{"formula": "AuS (gold monosulfide)", "sg": "C2/m, #12", "xc": "r2SCAN+rVV10", "Au phonon band center [cm⁻¹]": 96, "S phonon band center [cm⁻¹]": 297}
{"formula": "LaAu₂GaO₄", "sg": "C2/m, #12", "case": "cell parameters taken from LaAu₂AlO₄", "xc": "hybrid DFT (HSE06)", "avg. NN distance rNN [Å]": 2.011, "⟨d⟩ from the Ga site to its 6 NNs [Å]": 2.040}
{"formula": "Li₂GeSiS₄", "sg": "Pmn2₁, #31", "xc": "DFT (r2SCAN)", "magnitude of the Ge quadrupole coupling constant [MHz]": 44.6, "maximum germanium nuclear quadrupole resonance (NQR) frequency [MHz]": 7.18, "Vzz(Si) [×10²¹ V/m²]": 1.68, "(Vxx − Vyy)/Vzz at the Si site": 0.67}
{"formula": "I4/mmm TiAl3(101) on P-6m2 InSe(0001)", "xc": "r2SCAN+rVV10 with HSE06 band edges", "remark": "this method failed a lab check: a barrier's change between two metals on one substrate", "electron injection barrier [eV]": 0.58, "hole injection barrier [eV]": 0.53}
{"formula": "Pt₂AsO₆", "sg": "P4₂/mnm, #136", "xc": "DFT (r2SCAN)", "bare Drude plasma energy [eV]": 2.67, "smallest principal value of unscreened ħω_p [eV]": 1.31, "fraction of incident sunlight absorbed by an opaque specimen [%]": 66, "daylight transmittance of a 10 nm film [%]": 66, "spectral width of the hyperbolic regime [eV]": 0.42, "mean ε2 over 800–2500 nm (interband only, no Drude term)": 8.6}
{"formula": "type-I clathrate Ba₄Ag₃Si₂₀", "xc": "DFT (r2SCAN)", "enthalpy of formation [eV/atom]": -0.22}
{"formula": "wurtzite GaSb", "sg": "P63mc", "case": "O on Sb's site", "xc": "r2SCAN+rVV10 with HSE06 band edges", "remark": "further charges may be stable", "full width at half maximum of the emission band at 300 K for electron capture at charge +1 [eV]": 0.25}
{"formula": "RaHfSe3", "sg": "Pnma", "xc": "hybrid DFT (HSE06)", "calculated smallest direct band-gap energy Eg,dir [eV]": 1.26, "calculated Eg^SOC [eV]": 1.16}